r²SCAN run on Hf4MoPd (P4/mmm) finished: unit cell volume = 115.5 Å³, number of atoms in the cell = 6, volume per atom = 19.25 Å³
GGA-PBEsol run on matlockite-type PbFBr finished: unit cell volume = 129.9 Å³, number of formula units Z = 2, volume per atom = 21.65 Å³
HSE06 run on PrSc11Al12N24 (Pm) finished: cell volume V = 593.8 Å³, number of formula units Z = 1
PET-MAD-S 1.6 (machine-learned potential) run on Ta5TiC6 (Pmmm) finished: conventional cell volume = 131.4 Å³, number of atoms in the cell = 12
GGA-PBEsol run on Al2Ni3As (R-3m) finished: cell volume (hexagonal axes) = 225.2 Å³, number of formula units Z = 3
r²SCAN run on Ti2AlN (P63/mmc) finished: unit cell volume (8 atoms) = 104.6 Å³, volume per atom = 13.07 Å³
r2SCAN+D3(BJ) run on Ti3S2Se2Te2 (P3m1) finished: conventional cell volume = 204.2 Å³, number of formula units Z = 1
GGA-PBEsol run on GeSi5 (P3m1) finished: volume of the unit cell = 123.3 Å³, number of atoms in the cell = 6
MACE-MPA-0 (machine-learned potential) run on PbSn4STe4 (I4/mmm) finished: unit cell volume (Z = 2) = 633.5 Å³, volume per atom = 31.67 Å³
r²SCAN run on Ga7P5As2 (R3m) finished: unit cell volume (hexagonal axes, 42 atoms) = 879.5 Å³
r²SCAN run on YPd5Sb (P4/mmm) finished: unit cell volume = 126.4 Å³, number of formula units Z = 1, volume per atom = 18.05 Å³
r²SCAN run on MoIrPd2 (P2/m) finished: unit cell volume = 118.7 Å³, number of formula units Z = 2
r²SCAN run on Cs2NpF8 (I4/mmm) finished: unit cell volume = 557.0 Å³, number of atoms in the cell = 22, volume per atom = 25.32 Å³
PBE0+SOC run on B3P2Sb (P-4m2) finished: unit cell volume = 161.9 Å³, number of formula units Z = 2, volume per atom = 13.49 Å³
LDA run on Gd2CuO4 (I4/mmm) finished: volume of the unit cell (Z = 2) = 170.1 Å³, volume per atom = 12.15 Å³
EAM (force field) run on W2Ta (Fmmm) finished: volume of the unit cell (12 atoms) = 197.4 Å³
r²SCAN run on Mn4Fe4N (I4/mmm) finished: unit cell volume = 220.5 Å³, number of atoms in the cell = 18
GGA-PBEsol run on Zn4SnSiO8 (I-4) finished: conventional cell volume = 346.4 Å³, number of formula units Z = 2
MACE-MPA-0 (machine-learned potential) run on Cs2SnS2O8 (R-3m) finished: unit-cell volume (hexagonal axes, Z = 3) = 681.9 Å³
GGA-PBEsol run on Au2BiScO4 (P-3m1) finished: cell volume V = 124.6 Å³, number of atoms in the cell = 8
GGA-PBEsol run on Ga4Al2BAs7 (R3m) finished: cell volume V (hexagonal axes, 42 atoms) = 899.6 Å³
LDA run on Mg3HgO4 (Pmmm) finished: volume of the conventional unit cell = 83.98 Å³, number of formula units Z = 1
r2SCANh run on K2CdSnTeSeS2 (Cm) finished: cell volume V (16 atoms) = 468.2 Å³
r2SCAN+rVV10 run on chalcopyrite silver aluminum ditelluride finished: volume of the conventional unit cell = 483.7 Å³, number of formula units Z = 4